Computed values

amorphous Si63B21Mg16 oxynitride with 22% N was studied in r2SCAN+rVV10 (remark: a learned potential made the glass), where its average bond length d_avg equals 1.688 Å and its E_form equals -2.406 eV per atom.